Calculated properties

compound & symmetry & theory & result \\
\hline
AlF3 & Pm-3m & DFT-PBEsol & unit cell volume (Z = 1) 46.78 Å³ \\
Ge$_{2}$C & I$\bar{4}$m2 & DFT (r2SCAN) & unit cell volume 180.7 Å³; number of formula units Z 4; volume per atom 15.05 Å³ \\
AuNiSn & P$\bar{6}$2m & DFT (r2SCAN) & volume of the conventional unit cell (Z = 3) 151.7 Å³ \\
Zr$_{3}$MoCo$_{2}$Cu$_{2}$ & P4mm & DFT-PBEsol & unit cell volume 122.3 Å³; number of atoms in the cell 8 \\
cubic VN & - & GFN1-xTB (tight binding) & unit cell volume 66.43 Å³; number of atoms in the cell 8; volume per atom 8.304 Å³ \\
Ta$_{2}$Au & Fmmm & DFT-PBEsol & cell volume (Z = 4) 206.8 Å³ \\
Li$_{7}$Al & P$\bar{1}$ & PET-MAD-S 1.6 (machine-learned potential) & volume of the unit cell 148.4 Å³; number of formula units Z 1 \\
InGa$_{5}$N$_{6}$ & C2 & DFT-PBEsol & unit cell volume 287.5 Å³; number of formula units Z 2 \\